{"compound": "orthorhombic ThCoGe2", "space_group": "Cmcm", "method": "r2SCAN", "magnetic moment [μB per formula unit]": 0.00}